Computed values

crystal, space group, case, theory, remark, result, experiment
K₃LaO₃, Imma, -, HSE06, -, calculated electronic band gap 2.5 eV, -
CoPt₃Ni₄, Imm2, -1% (100) biaxial strain, HSE06, "doubtful: the cells may be in different spin or electronic states, so their differences needn't come from the stated change", magnetization M 0.9 Bohr magnetons per atom, -
SrCaPt10, Pmmm, -, r2SCAN, -, modulus of rigidity (G) 76.5 GPa; Young modulus 201 GPa; Poisson's ratio σ 0.31; ρ_calc 15.6 g/cm³; bulk modulus under hydrostatic loading 177 GPa; universal anisotropy factor AU 0.18, -
BaCaAg₂Bi₂, P3̄m1, -, r²SCAN+rVV10, -, elastic modulus c11 106 GPa; elastic modulus c12 37.3 GPa; elastic modulus c13 22.9 GPa; elastic modulus c33 50.7 GPa; elastic modulus c44 25.4 GPa; elastic modulus c14 11.8 GPa, -
amorphous Si82La13Al5 oxynitride with 19% N, -, -, HSE06, a learned potential made the glass, calculated electronic band gap taking tail states into account 4.808 eV, -
BaSrZnP₂, Cmc2₁, CB electrons, r²SCAN + spin-orbit coupling, "The undoped crystal's own electrons and holes change the coefficient by 10 μV/K or more up to 10¹⁸ per cm³ at 900 K, and the second set's often at heavier doping and lower temperature too. Those values hang on the gap, and on giving electrons and holes the same relaxation time. r2SCAN usually makes a gap too narrow. HSE06 gives these bands a gap of 1.28 eV", "Seebeck coefficient (1e+18 cm⁻³ doping, 600 K) -500 uV/K; Seebeck coefficient (1e+19 cm⁻³ doping, 600 K) -304 uV/K; Seebeck coefficient (1e+20 cm⁻³ doping, 600 K) -134 uV/K; Seebeck coefficient (1e+21 cm⁻³ doping, 600 K) -46 uV/K", -
Zn₂HfO₄, C2/m, T = 600 K, r2SCAN, -, lattice thermal conductivity 5.7 W m-1 K-1; kL (no isotope scattering) 5.8 W m-1 K-1; lattice thermal conductivity including grain-boundary scattering (100 nm grains) 4.1 W m-1 K-1; phononic thermal diffusivity 1.9 mm²/s; CV 3.05 MJ/(m³ K); heat-capacity-weighted mean anharmonic linewidth relative to frequency (%) 5.1, -
tetragonal cerium dicarbide(110) slab, -, 7.9 Å thick film, PBEsol, -, work function Φ 2.8 eV, CeC2 (I4/mmm): work function 2.49 eV
HfTi₄S₁₀, P3̄m1, "neutral vacant Ti site (site 1 of 2), 45-atom supercell, referenced to the pure elements", PET-OMat-S+D3(BJ) (machine-learned potential), -, energy of formation 5.7 eV, -
La₆AgAl₅, Cmmm, -, r2SCAN, -, mean Bader charge on lanthanum atoms 1.14 e; mean Bader charge on silver atoms -1.07 e; mean Bader charge on aluminum atoms -1.16 e, -
Ho3TaO7, C2221, -, GW (G0W0@r²SCAN), 4f levels left out, calculated electronic band gap 5.8 eV, -
HfPtIn, P6̄2c, -, r2SCAN, -, 5p-projected electron count per In site in the occupied bands 2.4; occupied In 5p band center relative to the Fermi level -3.38 eV, -
AgAlS2, Amm2, -, r2SCAN, -, enthalpy of formation -0.7 eV per atom, -
double perovskite Ba₂LuReO₆, -, -, r2SCAN, -, "ħω_p (intraband, unscreened) 1.71 eV; energy of the lowest plasmon mode 0.92 eV; width of the transparency window above the plasmon 0.32 eV; opaque-surface solar absorptance α_sol 78 %; luminous transmittance T_lum for a 10 nm thin film 97 %; ⟨ε2^inter⟩ (800–2500 nm) 2.4", -
ZrZnIn₂, P4/mmm, at 1.5 GPa, HSE06, -, volume 20 Å³ per atom, -
ZnCoAl₄O₈, F4̄3m, -, r²SCAN+U, -, 2p-projected electron count per O site in the occupied bands 5.2; O 2p-band center vs. VBM (occupied states) -3.58 eV, -